| Formula | Space group | Case | Functional | Donor ionization energy ΔE$_{D}$ from the conduction band edge [eV] | Acceptor energy level E$_{A}$ measured from the top of the valence band [eV] | Deepest defect energy level (above the VBM or below the CBM, whichever is closer) [eV] |
|---|---|---|---|---|---|---|
| orthorhombic BaAl$_{4}$O$_{7}$ | Pnma, no. 62 | sulfur interstitial defect | r2SCAN, against HSE06's band edges | 3.61 | 3.91 | 2.42 |